Computed values

r²SCAN run on Ni15PdAl4 [P4/mmm] finished: volume = 11.1 Å³/atom